Calculated properties

HISS predicts that NbVNi4 (Pmmn) has a near-Fermi-level density of states (DOS, window half-width ≈ 0.4 eV) of 0.492 states/eV per atom.

DFT-r2SCAN gives Pb$_{5}$Ge$_{6}$C (Pm) a near-Fermi-level density of states (DOS, window half-width ≈ 0.4 eV) of 0.388 states/eV per atom.

DFT-PBEsol predicts that I substituting for Se (4-fold site) in CuSe (Cmcm) (1 in 18) has a near-Fermi-level density of states (DOS, window half-width ≈ 0.4 eV) of 0.380 states/eV per atom.

DFT-HSE06 gives ZrTi$_{2}$Mo (P4/mmm) a near-Fermi-level density of states (DOS, window half-width ≈ 0.4 eV) of 1.103 states/eV per atom.